Computed values

At the r²SCAN+rVV10 level, P4/nmm WO₃(001) covered by Fm3̄m Rb₂PbCl₆(100) shows a work of interfacial separation of 0.16 J m⁻², a d_min (film–substrate) of 2.80 Å and a dipole-induced potential shift at the interface of -0.55 eV.

According to r²SCAN+rVV10, P3̄m1 CaMg₂N₂(101̄1) covered by Pm3̄m CuAu₃(110), coincidence cell 2 (remark: this method failed a lab check: work of separation) has a work of interfacial separation of 1.60 J m⁻².

According to r²SCAN+rVV10, Fm3̄m SrS(100) covered by I4/mcm Mo₅Si₃(100) (remark: this method failed a lab check: work of separation) has a work of interfacial separation of 1.51 J m⁻².

At the r²SCAN+rVV10 level, P4̄m2 Si₃Ge(112) [diamond structure (110)] covered by P4̄m2 AlGaAs₂(100) [zincblende (110)], coincidence cell 2 shows a work of separation (WoS) of 2.49 J m⁻², a closest approach of atoms across the junction of 2.38 Å and a dipole-induced energy shift at the interface of -0.42 eV.

At the r²SCAN+rVV10 level, Im3̄m Nb(100) covered by Fm3̄m LaTe(100) shows a work of interfacial separation of 2.14 J m⁻², a d_min (film–substrate) of 3.01 Å and a Φ(LaTe) − Φ(Nb) of -0.880 eV.

At the r²SCAN+rVV10 level, P4/mmm TaRu(101) on Im-3m K(110) shows a work of interfacial separation of 1.15 J m⁻², a d_min (film–substrate) of 3.23 Å and a Φ(TaRu) − Φ(K) of 2.21 eV.

At the r²SCAN+rVV10 level, F4̄3m SiC(110) covered by Fd3̄m MgSc₂S₄(110) shows a work of interfacial separation of 1.32 J m⁻², a d_min (film–substrate) of 2.11 Å and a dipole-induced potential shift at the interface of -0.37 eV.

At the r²SCAN+rVV10 level, I4/mmm PbF₄(001) covered by P4̄3m Cu₃TaTe₄(100) shows a work of interfacial separation of 3.21 J m⁻² and a d_min (film–substrate) of 1.85 Å.

At the r²SCAN+rVV10 level, Re(0001) bonded to X2 oxyorthosilicate-type Y₂SiO₅(001) (remark: this method failed a lab check: a work of adhesion's change between two substrates) shows a work of separation (WoS) of 1.26 J m⁻², a work of adhesion Wad (at most 2γ_metal) of 1.26 J m⁻² and an equilibrium wetting angle θeq of 127 deg.

At the r²SCAN+rVV10 level, C2/c NdNbO₄(010) covered by P3̄m1 PtTe₂(0001) (remark: this method failed a lab check: work of separation) shows a work of interfacial separation of 0.408 J m⁻².

At the r²SCAN+rVV10 level, Fddd TiGe₂(111) covered by P6₃/mmc VP(101̄0) shows a work of interfacial separation of 1.99 J m⁻², a d_min (film–substrate) of 2.30 Å and a Φ(VP) − Φ(TiGe₂) of 0.454 eV.

At the r²SCAN+rVV10 level, P4/mmm TiAl(110) on P-62m SrAs(10-10) (remark: this method failed a lab check: work of separation) shows a work of interfacial separation of 1.59 J m⁻².

According to r²SCAN+rVV10, F4̄3m GaAs(110) covered by P4₂/mnm CoF₂(100) has a work of interfacial separation of 0.80 J m⁻², a d_min (film–substrate) of 1.91 Å and a dipole-induced potential shift at the interface of 0.06 eV.

According to r²SCAN+rVV10, Cmcm NiB(111) covered by I4₁/amd Sn(110), coincidence cell 3 has a work of interfacial separation of 1.72 J m⁻², a d_min (film–substrate) of 2.41 Å and a Φ(Sn) − Φ(NiB) of -0.787 eV.

At the r²SCAN+rVV10 level, Fm3̄m NdSb(100) covered by C2/m NbAs₂(101̄) shows a work of interfacial separation of 0.93 J m⁻², a d_min (film–substrate) of 2.88 Å and a Φ(NbAs₂) − Φ(NdSb) of 1.05 eV.

According to r²SCAN+rVV10, I41/amd BaCu2O2(100) on R-3 ZnSnF6(01-12) has a work of interfacial separation of 0.45 J m⁻², a d_min (film–substrate) of 2.10 Å and a dipole-induced potential shift at the interface of -2.25 eV.

According to r²SCAN+rVV10, Pm-3m Rb3AuO(110) on F-43m GaAs(110) has a work of interfacial separation of 0.364 J m⁻², a d_min (film–substrate) of 3.54 Å and a dipole-induced potential shift at the interface of -2.52 eV.

According to r²SCAN+rVV10, Cmcm KCuO2(010) on P-421m BaTe3(100) has a work of interfacial separation of 0.139 J m⁻², a d_min (film–substrate) of 3.50 Å and a dipole-induced potential shift at the interface of -1.27 eV.

According to r²SCAN+rVV10, P-6m2 MoC(11-20) on P63/mmc MoSe2(0001) (remark: this method failed a lab check: work of separation) has a work of interfacial separation of 1.16 J m⁻².

According to r²SCAN+rVV10, P1̄ CaGe₂O₅(101̄) covered by Pnma Co₂Si(100) (remark: this method failed a lab check: work of separation) has a work of interfacial separation of 2.29 J m⁻².

At the r²SCAN+rVV10 level, I4̄2d AgAlS₂(101) covered by P6₃/mmc BN(0001) shows a work of interfacial separation of 0.278 J m⁻², a d_min (film–substrate) of 3.20 Å and a dipole-induced potential shift at the interface of -0.347 eV.

At the r²SCAN+rVV10 level, Fm-3m ZrN(100) on P4/nmm LaCuOS(001) (remark: this method failed a lab check: work of separation) shows a work of interfacial separation of 1.79 J m⁻².

According to r²SCAN+rVV10, Fm3̄m Cu(110) covered by Pnnm CuSe₂(010), coincidence cell 2 has a work of interfacial separation of 2.12 J m⁻², a d_min (film–substrate) of 2.39 Å and a Φ(CuSe₂) − Φ(Cu) of 0.613 eV.

According to r²SCAN+rVV10, I4̄2d CdSnP₂(110) covered by Fm3̄m Au(110) (remark: this method failed a lab check: work of separation) has a work of interfacial separation of 1.66 J m⁻².

According to r²SCAN+rVV10, Fd3̄m HfW₂(111) covered by Pa3̄ PdSb₂(111) has a work of interfacial separation of 3.92 J m⁻² and a d_min (film–substrate) of 2.74 Å.

According to r²SCAN+rVV10, I-4 Cu2ZnGeTe4(001) on Pm-3m ScF3(100) has a work of interfacial separation of 0.32 J m⁻², a d_min (film–substrate) of 2.00 Å and a dipole-induced potential shift at the interface of -0.31 eV.

According to r²SCAN+rVV10, R-3m CdCN2(01-12) on Pnma YAlO3(001) has a work of interfacial separation of 1.56 J m⁻², a d_min (film–substrate) of 2.19 Å and a dipole-induced potential shift at the interface of -0.59 eV.

At the r²SCAN+rVV10 level, I4/mcm Nb₅Si₃(110) covered by P6̄2m Pd₂Si(112̄1) shows a work of interfacial separation of 3.67 J m⁻², a d_min (film–substrate) of 2.45 Å and a Φ(Pd₂Si) − Φ(Nb₅Si₃) of 1.01 eV.

At the r²SCAN+rVV10 level, R3m BaTiO₃(112̄0) covered by Fm3̄m HfO₂(110) shows a work of interfacial separation of 1.88 J m⁻², a d_min (film–substrate) of 1.88 Å and a dipole-induced potential shift at the interface of 0.458 eV.

At the r²SCAN+rVV10 level, P42/mnm MoO2(001) on Ia-3 Sc2O3(100) (remark: this method failed a lab check: work of separation) shows a work of interfacial separation of 2.12 J m⁻².

According to r²SCAN+rVV10, P6₃mc ZnO(0001)A covered by Fm3̄m Na₂O(111) has a work of interfacial separation of 1.38 J m⁻², a d_min (film–substrate) of 2.06 Å and a dipole-induced potential shift at the interface of -2.54 eV.

At the r²SCAN+rVV10 level, P6/mmm LaGa₂(0001) covered by R3̄m PtCoO₂(0001) shows a work of interfacial separation of 5.25 J m⁻², a d_min (film–substrate) of 2.22 Å and a Φ(PtCoO₂) − Φ(LaGa₂) of 4.46 eV.